monoclinic HfSrC$_4$ (C2/m) | DFT-PBE | unit cell volume: 168.0 Å³ | number of atoms in the cell: 12
tetragonal MnSr$_3$AsF$_5$ (P4/nmm) | r2SCAN+U | unit cell volume: 353.4 Å³ | number of formula units Z: 2 | volume per atom: 17.67 Å³
Ti2Li (I4/mmm) | HISS | cell volume: 111.7 Å³ | number of formula units Z: 2
orthorhombic Cu$_3$Ni (Cmmm) | DFT-PBEsol | unit cell volume: 88.36 Å³ | number of formula units Z: 2